First-principles data

With r2SCAN+rVV10 with HSE06 band edges, we obtain for the CuBSe2(101) [I-42d]/La2O3(110) [Ia-3] heterointerface a VBM of CuBSe2 relative to La2O3 of 1.28 eV and a CBM of CuBSe2 relative to La2O3 of -1.28 eV. With r2SCAN+rVV10 with HSE06 band edges, we obtain for the Bi2Te3(0001) [R-3m]/Si3N4(10-10) [P63/m] heterointerface, lattice match 2 a VBM of Bi2Te3 relative to Si3N4 of 1.15 eV and a CBM of Bi2Te3 relative to Si3N4 of -4.38 eV. With r2SCAN+rVV10 with HSE06 band edges, we obtain for the ZnSnP2(110) [I-42d]/ZnSiAs2(110) [I-42d] heterointerface (remark: not checked against measurements) a VBM of ZnSnP2 relative to ZnSiAs2 of -0.22 eV and a CBM of ZnSnP2 relative to ZnSiAs2 of -0.19 eV. Calculations on I23 Bi12SiO20(100) on C2/c BiVO4(010) with r2SCAN+rVV10 with HSE06 band edges yield a VBM of Bi12SiO20 relative to BiVO4 of 0.127 eV and a CBM of Bi12SiO20 relative to BiVO4 of 0.358 eV. With r2SCAN+rVV10 with HSE06 band edges, we obtain for the Na3Sb(10-10) [P63/mmc]/Ge2As2Te5(0001) [P-3m1] heterointerface a VBM of Na3Sb relative to Ge2As2Te5 of 0.16 eV and a CBM of Na3Sb relative to Ge2As2Te5 of 0.60 eV. Calculations on the CdSnP2(110) [I-42d]/CuI(110) [F-43m] heterointerface with r2SCAN+rVV10 with HSE06 band edges (remark: not checked against measurements) yield a VBM of CdSnP2 relative to CuI of -0.10 eV and a CBM of CdSnP2 relative to CuI of -1.46 eV. With r2SCAN+rVV10 with HSE06 band edges, we obtain for the Y3TaO7(010) [C2221]/BiVO4(010) [C2/c] heterointerface a VBM of Y3TaO7 relative to BiVO4 of 0.807 eV and a CBM of Y3TaO7 relative to BiVO4 of 2.73 eV. With r2SCAN+rVV10 with HSE06 band edges, we obtain for the ZnGeAs2(110) [I-42d]/Si(110) [Fd-3m] heterointerface a VBM of ZnGeAs2 relative to Si of 0.227 eV and a CBM of ZnGeAs2 relative to Si of 0.132 eV. Calculations on the Ca3Ti2O7(110) [Cmc21]/BiNbO4(010) [Pnna] heterointerface with r2SCAN+rVV10 with HSE06 band edges yield a VBM of Ca3Ti2O7 relative to BiNbO4 of -0.607 eV and a CBM of Ca3Ti2O7 relative to BiNbO4 of -0.715 eV. With r2SCAN+rVV10 with HSE06 band edges, we obtain for the ZnRh2O4(110) [Fd-3m]/InGaAs2(100) [P-4m2] [zincblende (110)] heterointerface a VBM of ZnRh2O4 relative to InGaAs2 of -0.74 eV and a CBM of ZnRh2O4 relative to InGaAs2 of 1.63 eV. With r2SCAN+rVV10 with HSE06 band edges, we obtain for P-3m1 Ge2As2Te5(0001) on Fd-3m C(110) a VBM of Ge2As2Te5 relative to C of 1.35 eV and a CBM of Ge2As2Te5 relative to C of -3.50 eV. With r2SCAN+rVV10 with HSE06 band edges, we obtain for Pnma LaInO3(001) on P-4m2 AlInAs2(100) [zincblende (110)] a VBM of LaInO3 relative to AlInAs2 of -2.55 eV and a CBM of LaInO3 relative to AlInAs2 of 0.401 eV.